1. Cd3 Se1 Te2 (P-3m1): PET-OMAD-S (machine-learned potential) unit cell volume 152.5 Å³, number of atoms in the cell 6, volume per atom 25.41 Å³
2. O11 Sr1 Ta4 (P6322): r²SCAN+rVV10 unit cell volume 416.6 Å³, number of atoms in the cell 32, volume per atom 13.02 Å³
3. C1 Fe6 Sn2 Ti3 (P-3m1): LAK unit cell volume 153.1 Å³, number of atoms in the cell 12, volume per atom 12.76 Å³
4. Be1 Mn1 O4 Rb2 (C2): PBE unit cell volume 473.9 Å³, number of formula units Z 4
5. La2Pt2O7 (Fd-3m): HSE06 unit cell volume 1154 Å³, number of formula units Z 8
6. Au1 Ba2 Li1 O4 (P4/mmm): PBEsol unit cell volume (Z = 1) 124.7 Å³, volume per atom 15.59 Å³
7. C1 Zr2 (P-3m1): PET-OMat-S (machine-learned potential) unit cell volume (Z = 1) 52.14 Å³, volume per atom 17.38 Å³
8. As4 K2 Sn1 Zn3 (Cm): r²SCAN+rVV10 unit cell volume 491.6 Å³, number of formula units Z 2
9. As1 Cd2 P3 Si2 (C2): PBEsol unit cell volume 344.8 Å³, number of formula units Z 2
10. Zr3O2 (R-3c): r²SCAN unit cell volume (hexagonal axes) 431.3 Å³, number of atoms in the cell 30
11. SrN (C2/m): r²SCAN unit cell volume (Z = 8) 341.9 Å³
12. PbTiO3 (R-3): r²SCAN+rVV10 unit cell volume (hexagonal axes, 30 atoms) 456.3 Å³
13. Al1 Rh1 Ru1 Zr1 (P63mc): r²SCAN unit cell volume (Z = 2) 131.3 Å³
14. Al1 F6 Hg1 Rb1 (P312): PBEsol unit cell volume 158.0 Å³, number of formula units Z 1
15. rock-salt GaAs: PET-MAD-S 1.6 (machine-learned potential) unit cell volume 150.9 Å³, number of formula units Z 4
16. Mg2YFe2 (I4/mmm): r²SCAN unit cell volume (Z = 2) 198.1 Å³
17. Al1 Rh1 (P3m1): PBEsol unit cell volume 56.95 Å³, number of formula units Z 2
18. Cu1 Pd3 W2 (Pmm2): HISS unit cell volume (Z = 1) 85.43 Å³
19. Co2 Fe1 Pt1 (Pmmm): PET-OMat-S (machine-learned potential) unit cell volume (Z = 1) 49.45 Å³
20. Mg2GeSiO6 (R3): r²SCAN unit cell volume (hexagonal axes, 30 atoms) 276.3 Å³
21. KNaBa2F6 (P21/m): r²SCAN unit cell volume 387.2 Å³, number of formula units Z 2
22. Ba4Au2Sc2HfO8 (C2/m): r²SCAN unit cell volume 596.0 Å³, number of atoms in the cell 34, volume per atom 17.53 Å³
23. β-Mg3As2 (P-3m1): r²SCAN+rVV10 unit cell volume (Z = 1) 105.0 Å³, volume per atom 21.00 Å³
24. Sr3SnGe2F18 (Immm): PBEsol unit cell volume (Z = 2) 930.1 Å³